DFT results

purple plague (AuAl2) (Fm-3m) / LAK / volume of the unit cell (12 atoms) 220.1 Å³
RbP2IO8 (C2/m, no. 12) / r2SCAN / unit-cell volume 375.1 Å³ / number of formula units Z 2 / volume per atom 15.63 Å³
ordered In0.75Ga0.25Sn (Cmmm, no. 65) / r2SCAN / unit cell volume 415.6 Å³ / number of atoms in the cell 16
Tl3BS3 (P21/m, no. 11) / r²SCAN+rVV10 / unit cell volume (Z = 2) 345.7 Å³ / volume per atom 24.69 Å³
Cr2CoNi9 (P4/mmm) / r2SCAN / unit cell volume (12 atoms) 131.4 Å³
HfTi2O6 (P-3m1, no. 164) / PBEsol / volume of the unit cell 86.53 Å³ / number of formula units Z 1
PtNiAuGa (P4mm, no. 99) / PBEsol / unit cell volume (Z = 1) 55.84 Å³
GeSi8C3 (P3m1, no. 156) / r2SCAN / unit-cell volume (Z = 1) 179.7 Å³ / volume per atom 14.97 Å³